KCdGeO$_3$F in P$\bar{6}$m2, #187 by PBEsol -> unit cell volume 119.1 Å³, number of formula units Z 1
ZnSnAsP in I2$_1$2$_1$2$_1$, #24 by r2SCAN+rVV10 -> unit cell volume 377.9 Å³, number of atoms in the cell 16, volume per atom 23.62 Å³
ZnBeS$_2$ in R3m, #160 by r2SCAN -> unit cell volume (hexagonal axes) 203.8 Å³, number of formula units Z 3, volume per atom 16.98 Å³
B19 TiPd by r2SCAN -> unit cell volume 62.12 Å³, number of formula units Z 2
BaIr2B2 in I4/mmm by r2SCAN -> unit cell volume 177.5 Å³, number of atoms in the cell 10
VCo$_3$ in Pm$\bar{3}$m, #221 by r2SCAN -> unit cell volume (Z = 1) 42.00 Å³
Nb$_3$CoC$_4$ in Pm$\bar{3}$m, #221 by PBEsol -> unit cell volume (8 atoms) 83.90 Å³
MnRh$_2$O$_5$H in P$\bar{6}$m2, #187 by r2SCAN+rVV10 -> unit cell volume 88.29 Å³, number of atoms in the cell 9, volume per atom 9.810 Å³
La$_3$In$_2$Ga in P$\bar{3}$m1, #164 by PBEsol -> unit cell volume (6 atoms) 169.4 Å³
CsCaCuBr$_4$ in P2$_1$/m, #11 by r2SCAN+rVV10 -> unit cell volume (14 atoms) 431.9 Å³
La$_2$O$_3$ in Cmc2$_1$, #36 by r2SCAN -> unit cell volume 340.8 Å³, number of atoms in the cell 20
SrCuZnGa$_2$ in I$\bar{4}$m2, #119 by r2SCAN+SOC -> unit cell volume (Z = 2) 195.1 Å³, volume per atom 19.51 Å³
AgPbSF in P4/nmm, #129 by r2SCAN+rVV10 -> unit cell volume 149.0 Å³, number of atoms in the cell 8
AuCu$_2$Zn in F222, #22 by PBEsol -> unit cell volume (Z = 4) 212.9 Å³, volume per atom 13.31 Å³
SrTiO$_3$ in P4mm, #99 by PBE -> unit cell volume 62.01 Å³, number of atoms in the cell 5
SrMgPd$_5$P$_2$ in P4/mmm, #123 by r2SCAN -> unit cell volume 146.9 Å³, number of formula units Z 1, volume per atom 16.32 Å³
Al$_3$BiTe$_2$ in I4/mmm, #139 by MACE-MPA-0 (machine-learned potential) -> unit cell volume (12 atoms) 306.6 Å³
Gd2Rh5B4 in Fmmm by PBE+U -> unit cell volume (Z = 4) 609.0 Å³, volume per atom 13.84 Å³
BAs$_3$O$_6$ in P1, #1 by HSE06 -> unit cell volume 200.3 Å³, number of formula units Z 1, volume per atom 20.03 Å³
cubic CoSe$_2$ by PBE -> unit cell volume 197.5 Å³, number of formula units Z 4
InAlTe$_2$ in R3m, #160 by PET-OMAD-S (machine-learned potential) -> unit cell volume (hexagonal axes, 12 atoms) 327.2 Å³, volume per atom 27.27 Å³
AgCu in P2$_1$/m, #11 by PET-OMat-S (machine-learned potential) -> unit cell volume (Z = 4) 118.8 Å³
W$_3$ZrSi$_5$ in Cm, #8 by PBEsol -> unit cell volume (Z = 2) 266.6 Å³
Mo3P in Pm-3n by r2SCAN -> unit cell volume (8 atoms) 114.2 Å³
face-centered cubic Ni by PBEsol -> unit cell volume 41.52 Å³, number of atoms in the cell 4, volume per atom 10.38 Å³
KGaCl$_3$ in P2$_1$/c, #14 by r2SCAN+rVV10 -> unit cell volume 571.4 Å³, number of formula units Z 4
ZnGeAsP in I2$_1$2$_1$2$_1$, #24 by BLYP -> unit cell volume (Z = 4) 380.4 Å³, volume per atom 23.78 Å³
HgAl$_4$As$_4$S in R3m, #160 by HSE06 -> unit cell volume (hexagonal axes) 702.1 Å³, number of atoms in the cell 30, volume per atom 23.40 Å³
Li$_3$MoBr$_6$ in R32, #155 by r2SCAN+D4 -> unit cell volume (hexagonal axes) 1412 Å³, number of atoms in the cell 60
Si$_3$GeSn$_2$ in Imm2, #44 by r2SCAN -> unit cell volume (Z = 2) 299.4 Å³
B2 TiPt by r2SCAN+rVV10 -> unit cell volume 31.42 Å³, number of formula units Z 1, volume per atom 15.71 Å³
ZrPdNiAl in F$\bar{4}$3m, #216 by r2SCAN -> unit cell volume (16 atoms) 246.5 Å³